At the r2SCAN with spin–orbit coupling level, p-type carriers in Ca2GeS3 [Immm, no. 71] shows a Seebeck coefficient at 900 K and a carrier concentration of 1e+18 cm⁻³ of 723 μV/K, a Seebeck coefficient at 900 K and a carrier concentration of 1e+19 cm⁻³ of 525 μV/K, a Seebeck coefficient at 900 K and a carrier concentration of 1e+20 cm⁻³ of 326 μV/K and a Seebeck coefficient at 900 K and a carrier concentration of 1e+21 cm⁻³ of 124 μV/K.

According to a dielectric-dependent hybrid with spin–orbit coupling, the interface of LaScO3 with BaSnO3 grown on LaScO3(001) (remark: this method failed a lab check: barrier for electrons) has an E_c(second layer) - E_c(first layer) of -3.26 eV.